At the r2SCAN level, the (100) surface of silver copper tantalum sulfide (AgCu2TaS4) in P-42m, no. 111 (terminated by a half layer of Cu over 2 S, from the bulk band edges) shows an E_vac − E_VBM of 4.79 eV.
At the r2SCAN+rVV10 level, NaInP2S6 in Fdd2 shows a P–S nearest-neighbor distance of 2.02 Å, an In–S nearest-neighbor distance of 2.58 Å and a Na–S nearest-neighbor distance of 2.85 Å.
According to r2SCAN shifted to the HSE06 gap + spin-orbit coupling, thallium chloride (TlCl) in Pm-3m, no. 221 has a direct absorption coefficient at 589 nm of 0.00 per μm and an ideal solar cell efficiency η (thickness L = 0.5 μm, direct absorption) of 8.9 %.
According to r2SCAN+rVV10, Ba6PN2F3 in C2/m, no. 12 has an elastic tensor component C11 of 80.8 GPa, an elastic tensor component C12 of 29.0 GPa, an elastic tensor component C13 of 28.7 GPa, an elastic tensor component C22 of 85.7 GPa, an elastic tensor component C23 of 30.5 GPa and an elastic tensor component C33 of 55.2 GPa.
According to r2SCAN, LaAuN in I4/mmm has an elastic tensor component C11 of 139 GPa, an elastic tensor component C12 of 47.6 GPa, an elastic tensor component C13 of 59.2 GPa, an elastic tensor component C33 of 248 GPa, an elastic tensor component C44 of 1.8 GPa and an elastic tensor component C66 of 42.3 GPa.
At the HISS level, NiCu3 intermetallic in Pmmm, no. 47 (remark: doubtful: it includes the strain energy of another functional's geometry) shows an energy relative to the I4/mmm phase of 5.53 meV per atom.
At the r2SCAN level, Mg4Au2Ga5 intermetallic in P2/m, no. 10 shows a density of states at the Fermi level with spin-orbit coupling of 0.31 per eV per atom.
According to r2SCAN+rVV10, the (11-20) surface of Tb7FeI12 in R-3 (ending in I over I, from the bulk band edges) (remark: 4f levels left out) has an E_vac − E_VBM of 4.02 eV.